Computed values

| formula | space group | method | result |
|---|---|---|---|
| Fe2Co5Ga | Pbam | r²SCAN | conventional cell volume (Z = 2) 183.0 Å³; volume per atom 11.44 Å³ |
| CsGa3Te8Cl12 | P1 | r2SCAN+rVV10 | cell volume V (Z = 1) 799.7 Å³ |
| SrCaRuTaO6 | F-43m | GGA-PBEsol | volume of the unit cell 491.1 Å³; number of atoms in the cell 40; volume per atom 12.28 Å³ |
| GeSi2 | C2/m | GGA-PBEsol | volume of the conventional unit cell 250.2 Å³; number of atoms in the cell 12; volume per atom 20.85 Å³ |